{"formula": "tetragonal TaNbAl₂", "sg": "I4/mmm", "xc": "r2SCAN", "E_f [eV/atom]": -0.3}
{"formula": "rutile HfO₂", "xc": "r2SCAN+rVV10", "magnetization M [μ_B/atom]": 0.0}
{"formula": "orthorhombic TaNb₂WSe₈", "sg": "Imm2", "xc": "r2SCAN+rVV10", "5d-projected local density of states at the Fermi level per eV per tantalum atom": 0.73, "4d-projected local density of states at the Fermi level per eV per niobium atom": 0.27, "5d-projected local density of states at the Fermi level per eV per tungsten atom": 0.85, "4p-projected local density of states at the Fermi level per eV per selenium atom": 0.074}
{"formula": "rhombohedral BaTiH₄", "sg": "R-3m", "case": "(11-20) facet, 6.9 Å film", "xc": "r2SCAN", "specific surface energy [J/m²]": -0.1}
{"formula": "orthorhombic Ti₃MoPt", "sg": "Cmcm", "case": "(001) facet, 6.6 Å film", "xc": "LDA", "remark": "doubtful: it includes the strain energy of another functional's geometry", "specific surface energy [J/m²]": 2.6}
{"formula": "orthorhombic Li₂BaSi", "sg": "Pmmn", "xc": "r2SCAN+SOC", "remark": "The undoped crystal's own electrons and holes change the coefficient by 10 μV/K or more up to 10²⁰ per cm³ at 300 K, up to 10²⁰ at 600 K and up to 10²⁰ at 900 K, and the second set's often at heavier doping and lower temperature too. Those values hang on the overlap, and on giving electrons and holes the same relaxation time. r2SCAN can close a real gap. HSE06 gives these bands no gap", "undoped thermopower S at room temperature with relaxation time inversely proportional to the DOS [μV/K]": -4, "undoped thermopower S at 600 K with relaxation time inversely proportional to the DOS [μV/K]": -5, "undoped thermopower S at 900 K with relaxation time inversely proportional to the DOS [μV/K]": -2}
{"formula": "rhombohedral GaAl₂BN₄", "sg": "R3m", "xc": "r2SCAN+SOC", "calculated bandgap [eV]": 3.2}
{"formula": "tetragonal BaCuN", "sg": "P4₂/mmc", "case": "neutral Cu vacancy defect, 24-atom cell", "xc": "HSE06", "calculated electronic gap between occupied and empty levels [eV]": 0.000}
{"formula": "monoclinic Ca₂Ag₂Al₃", "sg": "C2/m", "xc": "r2SCAN", "mean Ca Bader volume [Å³]": 14.7, "mean Ag Bader volume [Å³]": 29.5, "mean Al Bader volume [Å³]": 20.3}
{"formula": "Cmcm TiSi2(010) on R-3 ZnTiO3(10-14)", "xc": "r2SCAN+rVV10", "minimum atom–atom distance between film and substrate [Å]": 2.04, "interfacial dipole [eV]": -0.51}
{"formula": "tetragonal Ta₂MoGa₂", "sg": "P4/mbm", "xc": "PBEsol", "volume per atom [A^3/atom]": 16}
{"formula": "tetragonal CoPd₃", "sg": "I4/mmm", "xc": "r2SCAN", "interband ε2 at 0.5 eV": 73, "interband ε2 at 0.75 eV": 59, "interband ε2 at 1 eV": 46, "interband ε2 at 1.25 eV": 38, "interband ε2 at 1.5 eV": 32, "interband ε2 at 2 eV": 23}
{"formula": "Ti2Rh2Co2ZnAl", "sg": "Imma", "xc": "LDA", "remark": "doubtful: it includes the strain energy of another functional's geometry", "E_f [eV/atom]": -0.7}
{"formula": "tetragonal CrVAsO₆", "sg": "P4₂nm", "xc": "r2SCAN+U", "minimum arsenic–oxygen bond distance d_min [Å]": 1.84, "minimum vanadium–oxygen bond distance d_min [Å]": 1.91, "minimum chromium–oxygen bond distance d_min [Å]": 1.95}
{"formula": "orthorhombic CuCdPt₂O₆", "sg": "Cmmm", "case": "temperature: 300", "xc": "Boltzmann equation in the hybrid HSE06", "remark": "without scattering by spins, k-mesh untested", "mean phonon thermal conductivity at room temperature from Boltzmann transport with the HSE06 hybrid functional [W/m·K]": 34.32, "HSE06-BTE phonon thermal conductivity at room temperature, minimised over all directions [W/m·K]": 21.12, "max/min LTC anisotropy at room temperature (DFT-HSE06 + BTE)": 2.51}
{"formula": "orthorhombic BiInSb₂S₆", "sg": "Imm2", "xc": "PET-OMAD-S (machine-learned potential)", "volume per atom [A^3/atom]": 23}
{"formula": "SO2", "sg": "Aea2", "xc": "diffusion Monte Carlo on cohesion (with LDA's fixed nodes)", "cohesive energy E_coh from diffusion quantum Monte Carlo [eV/atom]": 3.77}
{"formula": "TmMo2SbO9", "sg": "C2/c", "xc": "r2SCAN", "remark": "4f levels left out", "E_hull [meV atom⁻¹]": 0.0, "density ρ [g/cm^3]": 5.28, "formation energy per atom including spin-orbit coupling [eV/atom]": -2.394}
{"formula": "orthorhombic CaMg₄Rh", "sg": "Pmma", "xc": "OFR2", "D(E) averaged from about 0.4 eV below to about 0.4 eV above EF [states/eV per atom]": 0.536}
{"formula": "tetragonal FeNiAu₂", "sg": "P4mm", "xc": "PBEsol", "density ρ [g/cm^3]": 15.02, "nearest-neighbor distance averaged over all atoms [Å]": 2.553, "length of lattice vector a [Å]": 2.782, "lattice constant c [Å]": 7.264, "⟨d⟩ from the Au site to its 12 NNs [Å]": 2.806}
{"formula": "tetragonal CaReSb₂", "sg": "P4/nmm", "xc": "r2SCAN", "E_f [eV/atom]": -0.2}
{"formula": "tetragonal Ti₅GaSb₂", "sg": "I4/mcm", "case": "(110) facet, Ti₂Sb₂-terminated, with 2 Ti beneath and, on the other side, terminated by 2 Ti, with Sb beneath", "xc": "r2SCAN", "average surface energy [J/m²]": 1.71, "mean tensile surface stress τ (in-plane average) [N/m]": 2.1}
{"formula": "orthorhombic LaMg₂Ga", "sg": "Cmcm", "xc": "r2SCAN", "G [GPa]": 29.7, "Young's modulus (Y) [GPa]": 73.8, "Poisson's ratio σ": 0.24, "density ρ [g/cm^3]": 4.33, "bulk modulus B [GPa]": 45.5, "elastic anisotropy (universal index)": 1.8}
{"formula": "tetragonal CaMgIn", "sg": "P4/nmm", "xc": "MS-PBEl", "D(E) averaged from about 0.2 eV below to about 0.2 eV above EF [states/eV per atom]": 0.471}
{"formula": "triclinic Na₂Cu₂Si₄O₁₁·2H₂O", "sg": "P-1", "xc": "r2SCAN+rVV10", "density ρ [g/cm^3]": 3.09, "formation energy with respect to competing phases [meV atom⁻¹]": 17, "cohesion energy [eV/atom]": 5.15}
{"formula": "BaMgF₄(010) grown on Al₂TiO₅(010)", "xc": "r2SCAN+rVV10", "interfacial work of separation [J/m²]": 0.628, "minimum atom–atom distance between film and substrate [Å]": 1.81, "interfacial dipole [eV]": -1.11}
{"formula": "monoclinic C₁₂H₁₅NO₅", "sg": "P2₁", "xc": "r2SCAN+rVV10", "E_hull [meV atom⁻¹]": 228, "cohesion energy [eV/atom]": 4.76, "density ρ [g/cm^3]": 1.55}
{"formula": "R-3m RbTbSe2(10-11) on Pmn21 Ag3AsS4(110)", "xc": "r2SCAN+rVV10", "interfacial work of separation [J/m²]": 0.49, "minimum atom–atom distance between film and substrate [Å]": 2.54, "interfacial dipole [eV]": -1.20}
{"formula": "NaLi2BiBr6", "sg": "R-3", "xc": "PET-OMat-S (machine-learned potential)", "elastic stiffness constant C44 [GPa]": 7.84, "Poisson's ratio νH in the Hill approximation": 0.220, "vL (polycrystal) [km/s]": 2.528, "aggregate shear-wave velocity VS [km/s]": 1.515, "ΘD (elastic) [K]": 159.6}
{"formula": "triclinic W₃PoTe₁₂O₄₈", "sg": "P-1", "xc": "r2SCANh", "bandgap calculated with spin–orbit coupling (SOC) [eV]": 2.68, "density ρ [g/cm^3]": 6.79, "formation energy with respect to competing phases [meV atom⁻¹]": 36}
{"formula": "low-temperature monoclinic BiPO₄", "xc": "r2SCAN", "per cent change in a-axis length for a unit-cell volume change of 1 per cent": 0.25, "percent change in lattice parameter b per 1% change in volume": 0.34, "percent change in lattice parameter c per 1% change in volume": 0.20}
{"formula": "SrPdO(AsO4)", "sg": "C2/c", "xc": "r2SCAN", "size of the As NMR quadrupolar coupling CQ [MHz]": 46.8, "highest nuclear quadrupole resonance frequency of arsenic [MHz]": 24.4}